{"formula": "TiCo2Al", "sg": "P4/mmm", "xc": "RPBE", "remark": "another spin order may be lower", "net magnetic moment [μB/formula unit]": 0.99}
{"formula": "Sr3NiScO6", "sg": "C2/c, monoclinic", "xc": "r²SCAN+U", "magnetic moment per formula unit [μB]": 1.00}
{"formula": "BaBe(CO3)2", "sg": "I-42d", "xc": "HSE06 hybrid DFT", "total spin moment [μB/formula unit]": 0.00}
{"formula": "Cs5TlTe3", "sg": "Cm, monoclinic", "xc": "DFT (PBE)", "magnetic moment per formula unit [μB]": 0.00}
{"formula": "K2NiF4-type Sr2RuO4", "xc": "revTPSS", "net magnetisation per formula unit [μB]": 0.00}
{"formula": "YNiO3", "sg": "Pnma", "xc": "HSE06 hybrid DFT", "magnetic moment [μB/formula unit]": 1.0}
{"formula": "Ce7Y2Pt2Pa2O24", "sg": "Immm", "xc": "r2SCAN meta-GGA", "net magnetic moment [μB per formula unit]": 0.00}
{"formula": "La8Cu7O19", "sg": "C2/c, monoclinic", "xc": "r²SCAN+U", "magnetic moment [μB per formula unit]": 0.00}
{"formula": "Ca3PbS4", "sg": "I4132", "xc": "r²SCAN+rVV10", "net moment [μB/formula unit]": 0.00}
{"formula": "Ta3Fe2Si", "sg": "Cmcm", "xc": "r2SCAN meta-GGA", "remark": "the magnetic order is undecided", "magnetic moment per formula unit [μB]": 0.00}
{"formula": "cubic CoSe2", "sg": "Pa-3", "xc": "r²SCANh", "total magnetic moment [μB per formula unit]": 1.00}
{"formula": "BaYCuO3", "sg": "Pbcm, orthorhombic", "xc": "r2SCAN meta-GGA", "net magnetic moment [μB per formula unit]": 0.00}
{"formula": "NiTaO4", "sg": "I41md", "xc": "r2SCAN meta-GGA", "net magnetic moment [μB per formula unit]": 1.00}
{"formula": "Y2TiNbSi2", "sg": "P-4m2, tetragonal", "xc": "r2SCAN meta-GGA", "net moment per formula unit [μB]": 0.00}
{"formula": "Ca3Sb", "sg": "Pnma, orthorhombic", "xc": "r2SCAN meta-GGA", "total magnetic moment [μB/formula unit]": 0.99}
{"formula": "BaPtAs2O5", "sg": "Pnma, orthorhombic", "xc": "r2SCAN meta-GGA", "magnetic moment [μB/formula unit]": 0.00}
{"formula": "BaMg2As2", "sg": "I4/mmm, tetragonal", "xc": "DFT (PBE)", "magnetic moment per formula unit [μB]": 0.00}
{"formula": "MnO", "sg": "C2/c, monoclinic", "xc": "r2SCAN meta-GGA", "magnetic moment [μB per formula unit]": 0.00}
{"formula": "Li3Mn3Ti2O10", "sg": "C2/m, monoclinic", "xc": "r²SCAN+U", "total spin moment [μB/formula unit]": 0.00}
{"formula": "CrRh2Ni9", "sg": "P4/mmm", "xc": "DFT (PBEsol)", "remark": "another spin order may be lower", "magnetic moment [μB/formula unit]": 3.30}
{"formula": "Ba2CuB2O6", "sg": "R-3m, rhombohedral", "xc": "r2SCAN meta-GGA", "remark": "another spin order may be lower", "net magnetic moment [μB/formula unit]": 1.00}
{"formula": "Cd5TeSe4", "sg": "P3m1, trigonal", "xc": "r²SCAN+rVV10", "net magnetisation per formula unit [μB]": 0.00}
{"formula": "As2TeSe2", "sg": "C2/m", "xc": "r2SCAN meta-GGA", "total spin moment [μB/formula unit]": 0.00}
{"formula": "RaSrSn2O6", "sg": "Fm-3m, cubic", "xc": "r2SCAN meta-GGA", "magnetic moment per formula unit [μB]": 0.00}
{"formula": "KSc5S6", "sg": "P-3m1, trigonal", "xc": "r2SCAN meta-GGA", "magnetic moment [μB/formula unit]": 0.00}
{"formula": "Li2Mn3Si3O10", "sg": "C2/c, monoclinic", "xc": "r²SCANh", "magnetic moment per formula unit [μB]": 0.00}
{"formula": "cubic K2TeCl6", "xc": "r²SCAN+rVV10", "magnetic moment per formula unit [μB]": 0.00}
{"formula": "MnFeO2(OH)", "sg": "P2_1/m, monoclinic", "xc": "r²SCAN+U+rVV10", "magnetic moment [μB per formula unit]": 0.00}
{"formula": "LuMn3Rh4", "sg": "Im-3m, cubic", "xc": "r2SCAN meta-GGA", "magnetic moment [μB per formula unit]": 13.50}
{"formula": "CoNi5", "sg": "P4/mmm", "xc": "optB86b-vdW", "magnetic moment per formula unit [μB]": 4.62}
{"formula": "double perovskite Ba2CoWO6", "xc": "r²SCAN+U", "net magnetisation per formula unit [μB]": 0.00}
{"formula": "Cu4SnO4", "sg": "Pcca, orthorhombic", "xc": "r²SCAN+rVV10", "net magnetic moment [μB per formula unit]": 0.00}